BaMnF5 (C2/c) was studied in r2SCAN+U, where its nearest neighbours (Mn–F) equals 1.83 Å and its nearest neighbours (Ba–F) equals 2.69 Å.

Within r2SCAN, Fr2PdH6 (Fm-3m) (pressure: 1 GPa) is found to have a volume of 20.1 Å³/atom.

FrScCr2O8 (P-3) was studied in r2SCAN+U, where its mean Bader charge (Fr) equals 0.95 e, its mean Bader charge (Sc) equals 2.19 e, its mean Bader charge (Cr) equals 2.23 e and its mean Bader charge (O) equals -0.95 e.

Within DD-RSH-CAM, Te4Sb3AsCl4 (Cm) is found to have a calculated band gap of 1.12 eV.

AgTa3O8 (P2_1/c) was studied in DD-r2SCANH with spin-orbit coupling, where its calculated band gap equals 4.19 eV.

Zn5In2Te8 (I-4m2) was studied in r2SCAN+rVV10, where its mean Bader basin volume (Zn) equals 17.2 Å³, its mean Bader basin volume (In) equals 24.0 Å³ and its mean Bader basin volume (Te) equals 40.6 Å³.

ScNiCuIn (F-43m) was studied in r2SCAN, where its electrons per atom (filled shells, Sc 3d) equals 2.0, its band centre from the Fermi level (filled shells, Sc 3d) equals -2.19 eV, its electrons per atom (filled shells, Ni 3d) equals 8.9, its band centre from the Fermi level (filled shells, Ni 3d) equals -1.68 eV, its electrons per atom (filled shells, Cu 3d) equals 9.7 and its band centre from the Fermi level (filled shells, Cu 3d) equals -3.42 eV.

Within SevenNet-l3i5 (machine-learned potential), Sr2CdH6 (I4/mmm) (remark: doubtful: it relaxed to a cell whose proportions differ from the given one's by over 8%) is found to have a bulk modulus of 37 GPa.